Ta<sub>2</sub>Rh<sub>2</sub>GaSb (I-42d, no. 122) | r2SCAN | electron Frohlich coupling: 0.199 | electron polaron binding: 6.3 meV | electron polaron mass: 0.32 m_e | hole Frohlich coupling: 0.286 | hole polaron binding: 9.0 meV | hole polaron mass: 0.68 m_e